Calculations on EuCdGeSe4 (#40) with vdW-DF2 yield a formation energy of -0.9 eV per atom.